MgS in R3m | r2SCAN meta-GGA | largest electro-optic tensor element rij 1.13 pm/V | (n³r)_max 8.36 pm/V | maximum electro-optic figure of merit n³r/ε (ε along the field) 1.28 pm/V
LiSi2N3 in #36 | r2SCAN meta-GGA | largest electro-optic tensor element rij 0.74 pm/V | (n³r)_max 6.11 pm/V | maximum electro-optic figure of merit n³r/ε (ε along the field) 0.64 pm/V
Ag2MgSiS4 in #82 | r2SCAN meta-GGA | largest electro-optic tensor element rij 1.98 pm/V | (n³r)_max 23.8 pm/V | maximum electro-optic figure of merit n³r/ε (ε along the field) 3.12 pm/V
tetragonal silver indium disulfide | r2SCAN meta-GGA | largest electro-optic tensor element rij 4.04 pm/V | (n³r)_max 69.0 pm/V | maximum electro-optic figure of merit n³r/ε (ε along the field) 7.12 pm/V
ZnBeTe2 in #160 | r2SCAN and r2SCAN+rVV10 | largest electro-optic tensor element rij 1.92 pm/V | (n³r)_max 38.9 pm/V | maximum electro-optic figure of merit n³r/ε (ε along the field) 4.19 pm/V
Zr2(AsO4)2(SO4) in #9 | r2SCAN meta-GGA | largest electro-optic tensor element rij 1.35 pm/V | (n³r)_max 6.63 pm/V | maximum electro-optic figure of merit n³r/ε (ε along the field) 0.74 pm/V
Ca2MgSbAs in #36 | r2SCAN and r2SCAN+rVV10 | largest electro-optic tensor element rij 1.28 pm/V | (n³r)_max 30.8 pm/V | maximum electro-optic figure of merit n³r/ε (ε along the field) 2.09 pm/V
Mg3BeAl8O16 in #186 | r2SCAN meta-GGA | largest electro-optic tensor element rij 0.11 pm/V | maximum electro-optic figure of merit n³r/ε (ε along the field) 0.07 pm/V
Ag2MgGeO4 in I-4 | r2SCAN meta-GGA | largest electro-optic tensor element rij 9.15 pm/V | (n³r)_max 78.5 pm/V | maximum electro-optic figure of merit n³r/ε (ε along the field) 7.54 pm/V
LaAg5F8 in #119 | r2SCAN meta-GGA | largest electro-optic tensor element rij 0.47 pm/V | (n³r)_max 2.84 pm/V | maximum electro-optic figure of merit n³r/ε (ε along the field) 0.26 pm/V
CuH10C10P2O2I in #5 | r2SCAN and r2SCAN+rVV10 | largest electro-optic tensor element rij 1.69 pm/V | (n³r)_max 11.6 pm/V | maximum electro-optic figure of merit n³r/ε (ε along the field) 2.88 pm/V
Na2BeO2 (sodium beryllate) in #14 | r2SCAN meta-GGA | largest electro-optic tensor element rij 0.00 pm/V | (n³r)_max 0.00 pm/V | maximum electro-optic figure of merit n³r/ε (ε along the field) 0.00 pm/V
LaYO3 in C2 | r2SCAN meta-GGA | largest electro-optic tensor element rij 0.49 pm/V | (n³r)_max 3.79 pm/V | maximum electro-optic figure of merit n³r/ε (ε along the field) 0.25 pm/V
La3AgSiS7 in #173 | r2SCAN meta-GGA | largest electro-optic tensor element rij 0.82 pm/V | (n³r)_max 13.4 pm/V | maximum electro-optic figure of merit n³r/ε (ε along the field) 0.86 pm/V
Hf2ZrNi4Sb4 in #121 | r2SCAN meta-GGA | largest electro-optic tensor element rij 1.27 pm/V | (n³r)_max 93.6 pm/V | maximum electro-optic figure of merit n³r/ε (ε along the field) 4.40 pm/V
Y2Si(PO4)2(P2O7) in #18 | r2SCAN meta-GGA | largest electro-optic tensor element rij 0.60 pm/V | (n³r)_max 2.42 pm/V | maximum electro-optic figure of merit n³r/ε (ε along the field) 0.38 pm/V
epsilon-GaTe in P-6m2 | r2SCAN and r2SCAN+rVV10 | largest electro-optic tensor element rij 2.43 pm/V | (n³r)_max 69.1 pm/V | maximum electro-optic figure of merit n³r/ε (ε along the field) 5.91 pm/V
Ge-fresnoite (barium titanium germanate) in #100 | r2SCAN meta-GGA | largest electro-optic tensor element rij 6.13 pm/V | (n³r)_max 36.1 pm/V | maximum electro-optic figure of merit n³r/ε (ε along the field) 2.05 pm/V
Ca4GeS5 in I4 | r2SCAN meta-GGA | largest electro-optic tensor element rij 9.75 pm/V | (n³r)_max 131 pm/V | maximum electro-optic figure of merit n³r/ε (ε along the field) 9.26 pm/V
TlSbP2S6 in #4 | r2SCAN and r2SCAN+rVV10 | largest electro-optic tensor element rij 10.5 pm/V | (n³r)_max 165 pm/V | maximum electro-optic figure of merit n³r/ε (ε along the field) 12.6 pm/V